Computed values

Q: What does r2SCAN+rVV10 give for ordered Rb₀.₅K₀.₅Br [R3̄m, #166]?
A: The occupation n_4p per Rb atom is 6.0, the Rb 4p-band center vs. VBM (occupied states) is -8.73 eV, the occupation n_3p per K atom is 6.0, the K 3p-band center vs. VBM (occupied states) is -11.41 eV, the occupation n_4p per Br atom is 5.8 and the Br 4p-band center vs. VBM (occupied states) is -0.44 eV.

Task: estimate the r2SCAN meta-GGA result for K₃TiS₃ [Cmce, #64].
Answer: magnetization M 0.00 μ_B/atom

Q: What does r2SCAN meta-GGA give for V₃Pd [Cmmm, #65]?
A: The bulk modulus is 125 GPa.

Task: estimate the r2SCAN meta-GGA result for Ca7YPd8 [Pmm2].
Answer: average volume per atom 23.0 Å³/atom

Q: What does r2SCAN+rVV10 give for C₁₄H₃₈N₈NiO₁₂ [P1̄, #2]?
A: The first-neighbor distance r(N–Ni) is 2.08 Å.

Q: What does r2SCAN meta-GGA give for NaCuC₂ [P4/mmm, #123] (under uniaxial strain of +0.5% in the [100] direction)?
A: The lowest optical phonon frequency at Γ (imaginary shown as negative) is 98.47 cm⁻¹.

Q: What does r2SCAN meta-GGA give for Mn₅FeBi₃Sb₃ [R3, #146]?
A: The incompressibility is 58 GPa.

Task: estimate the r2SCAN meta-GGA result for La₃Ag₆In₅ [Immm, #71].
Answer: bare intraband plasma frequency ħω_p 3.34 eV, lowest principal unscreened plasma frequency 3.08 eV, lowest plasmon excitation energy 10.96 eV, −ε1/ε2 at 633 nm 0.13, solar absorptance at zero transmittance 41 % and light transmittance τv of a 10 nm layer 27 %

Q: What does r2SCAN meta-GGA give for Ba₂Pd₃ZnSn₄ [P4̄m2, #115]?
A: The average Ba Bader charge is 1.27 e, the average Pd Bader charge is -0.85 e, the average Zn Bader charge is -0.06 e and the average Sn Bader charge is 0.02 e.

Q: What does r2SCAN+rVV10 give for C₁₄H₈N₂O₂ [P2₁/c, #14]?
A: The energy above hull (E_hull) is 266 meV/atom, the cohesive energy is 5.53 eV per atom and the mass per unit volume is 1.55 g/cm^3.

Q: What does rMS-RPBEl give for ordered TiW₀.₅Mo₀.₅C₂ [C2/m, #12] (remark: doubtful: it includes the strain energy of another functional's geometry)?
A: The formation energy from the elements is -0.46 eV per atom.

Task: estimate the HSE06 hybrid DFT result for a pair made of hydrogen at an interstitial site and a zinc-on-indium substitution in cubic In₂O₃.
Answer: E(+1/0) - E_VBM 0.42 eV and E_CBM - E(+1/0) 2.18 eV

Task: estimate the HSE06 hybrid DFT result for Ga₄AlBAs₆ [P3m1, #156].
Answer: formation energy from the elements -0.32 eV per atom

Q: What does r2SCAN meta-GGA give for Ag7TeSe3 [Cm]?
A: The Fermi-level density of states is 0.52 per eV per atom.

Task: estimate the r2SCAN meta-GGA result for Sc₂MgIr₄Al [P4/mmm, #123].
Answer: average interband ε₂ between 800 and 2500 nm 18

Q: What does HSE06 hybrid DFT give for EuCa₆ [R3̄, #148] (remark: doubtful: the average over energy may be far from the value at the Fermi level itself, and can even change the other way)?
A: The electronic DOS in a window of about ±0.2 eV centered on the Fermi energy is 1.000 states/eV per atom.

Q: What does r2SCAN meta-GGA give for Al₂Sn₂S₅ [Pna2₁, #33] (remark: signs depend on the cell's orientation)?
A: The piezoelectric modulus d15 is 10.6 pC/N, the piezoelectric modulus d24 is -0.8 pC/N, the piezoelectric modulus d31 is 8.6 pC/N, the piezoelectric modulus d32 is 5.1 pC/N and the piezoelectric modulus d33 is -19.9 pC/N.

Task: estimate the r2SCAN with HSE06 band edges result for substitutional germanium in 2H-Si (at the chemical potential limit most favorable to the defect).
Answer: formation energy at the VBM for charge state 0 0.05 eV

Q: What does HSE06 + SOC give for InSbSe [Pm, #6]?
A: The intrinsic conductivity per unit relaxation time (σ/τ) along the best-conducting principal axis at T = 900 K is 0.0021 ×10¹⁸ per Ω m s, the undoped σ/τ along the second-best conducting axis at 900 K is 0.0017 ×10¹⁸ per Ω m s and the undoped conductivity-to-relaxation-time ratio in the third most conductive principal direction at 900 K is 0.0010 ×10¹⁸ per Ω m s.

Q: What does r2SCAN with HSE06 band edges give for Ga vacancy in NaGaO2 [Pna21] (remark: further charges may be stable)?
A: The number of unpaired electrons (q = +3) is 0.00, the number of unpaired electrons (q = +2) is 1, the number of unpaired electrons (q = +1) is 0.00, the number of unpaired electrons (q = 0) is 1, the number of unpaired electrons (q = -2) is 1 and the number of unpaired electrons (q = -3) is 0.00.

Q: What does r2SCAN meta-GGA give for V₂W₃Cr [Cmmm, #65]?
A: The ε1 at 633 nm is 3.9 and the dielectric loss factor ε″ at 633 nm wavelength is 25.

Q: What does r2SCAN+rVV10 give for an Er₅As₄Se(0 1 0) slab [Immm, #71]?
A: The E_vac − EF is 3.42 eV.

Task: estimate the r2SCAN+U result for CuCo₃O₄ [R3̄m, #166].
Answer: mass per unit volume 5.75 g/cm^3 and decomposition energy ΔEd (compound minus competing phases) 73 meV/atom

Q: What does r2SCAN with HSE06 band edges give for a cesium monovacancy in Cs₂UO₂(P₂O₇) [Pmmn, #59] (Wyckoff position 4f (0.57, 0.25, 0.49), growth conditions most favorable for the defect) (remark: further charges may be stable)?
A: The formation energy at the VBM for charge state 0 is 1.65 eV and the formation energy at the VBM for charge state -1 is 3.24 eV.

Task: estimate the r2SCAN meta-GGA result for Ti₄CuAg [P4/mmm, #123].
Answer: average Cu Bader charge -1.20 e and average Ag Bader charge -1.01 e

Q: What does r2SCAN meta-GGA give for Zr₃IrPd [Cmcm, #63]?
A: The shear modulus is 37.8 GPa, the Young's modulus is 104 GPa, the Poisson's ratio (μ) is 0.38, the mass per unit volume is 9.96 g/cm^3, the bulk modulus is 147 GPa and the universal elastic anisotropy index is 0.14.

Q: What does HISS give for C₆H₄S₄ [P2₁/c, #14] (at 6 GPa)?
A: The calculated minimum direct band gap is 2.005 eV and the orientationally averaged effective hole mass (harmonic average) is 1.360 m_e.

Q: What does r2SCAN+rVV10 give for Y6Bi2As3Te [C2/m]?
A: The normalized first moment of the occupied Te 5p projected density of states about EF is -4.02 eV.

Task: estimate the r2SCAN+rVV10 result for cubic NaCl(110) on tetragonal CuBSe₂(101).
Answer: work of separation per unit area 0.467 J m-2, minimum interfacial distance 2.28 Å and interface dipole barrier -1.20 eV

Task: estimate the HSE06 hybrid DFT result for KAgNpBr₆ [P3̄1c, #163].
Answer: calculated smallest direct gap 2.37 eV

Q: What does r2SCAN meta-GGA give for pyrite-type GeN₂ [Pa3̄, #205]?
A: The static εr is 14.8.

Q: What does r2SCAN+U give for TlNp₂F₈ [C2/m, #12]?
A: The plasma energy ħω_p is 0.28 eV, the Fermi velocity vF (rms) is 0.24 ×10⁵ m/s, the ρλ is 161 ×10⁻¹⁶ Ω m², the minimum plasma energy ħω_p is 0.19 eV, the maximum plasma frequency is 0.32 eV and the resistivity scaling figure of merit ρλ for the best axis is 124 ×10⁻¹⁶ Ω m².